First-principles data

Task: estimate the r²SCAN+rVV10 with HSE06 band edges result for TaO2(101) on CaP(10-10), coincidence cell 2 (remark: this method failed a lab check: a barrier's change between two metals on one substrate).
Answer: Schottky barrier to the conduction band 0.170 eV and Schottky barrier to the valence band 0.856 eV

Q: What does r²SCAN+rVV10 with HSE06 band edges give for I4/mmm WSi2(101) on Imma SiB3(010) (remark: this method failed a lab check: a barrier's change between two metals on one substrate)?
A: The Schottky barrier to the conduction band is 1.26 eV and the Schottky barrier to the valence band is 0.93 eV.

Q: What does r²SCAN with HSE06 band edges give for the Ni3B–Ge(100) interface (remark: this method failed its lab check)?
A: The Schottky barrier to the conduction band is 0.54 eV and the Schottky barrier to the valence band is 0.12 eV.

Q: What does r²SCAN+rVV10 with HSE06 band edges give for V2B3(010) on Sr3Ti2O7(001) (remark: this method failed a lab check: a barrier's change between two metals on one substrate)?
A: The Schottky barrier to the conduction band is 0.0162 eV and the Schottky barrier to the valence band is 3.44 eV.

Task: estimate the r²SCAN+rVV10 with HSE06 band edges result for Pm-3m ThTe(110) on Cmc21 K2S3(010) (remark: this method failed a lab check: a barrier's change between two metals on one substrate).
Answer: Schottky barrier to the conduction band 0.578 eV and Schottky barrier to the valence band 1.79 eV

Task: estimate the r²SCAN+rVV10 with HSE06 band edges result for LaZn(100) on Cs2S(100) (remark: this method failed a lab check: a barrier's change between two metals on one substrate).
Answer: Schottky barrier to the conduction band 1.51 eV and Schottky barrier to the valence band 1.71 eV

Task: estimate the r²SCAN with HSE06 band edges result for the CuGa2–In2AsP(110) interface (remark: this method failed its lab check).
Answer: Schottky barrier to the conduction band 0.03 eV and Schottky barrier to the valence band 0.72 eV

Task: estimate the r²SCAN+rVV10 with HSE06 band edges result for TiSi(210) on Zr3GeO8(001) (remark: this method failed a lab check: a barrier's change between two metals on one substrate).
Answer: Schottky barrier to the conduction band 1.51 eV and Schottky barrier to the valence band 4.21 eV

Task: estimate the r²SCAN with HSE06 band edges result for the Mg3La–α-Ga2O3(11-20) interface (remark: this method failed its lab check).
Answer: Schottky barrier to the conduction band 1.08 eV and Schottky barrier to the valence band 3.54 eV

Q: What does r²SCAN+rVV10 with HSE06 band edges give for a Ni(111) contact to ML MoSSe (S side down) (remark: this method failed a lab check: a barrier's change between two contacts, against spectra)?
A: The Schottky barrier to the conduction band is 0.685 eV and the Schottky barrier to the valence band is 1.262 eV.

Task: estimate the r²SCAN+rVV10 with HSE06 band edges result for P4/mmm TaRu(101) on I-42d ZnSnSb2(110) (remark: this method failed a lab check: a barrier's change between two metals on one substrate).
Answer: Schottky barrier to the conduction band 0.19 eV and Schottky barrier to the valence band 0.17 eV

Task: estimate the r²SCAN+rVV10 with HSE06 band edges result for Au(111) on CaF2(110) (fluorite structure).
Answer: Schottky barrier to the conduction band 5.59 eV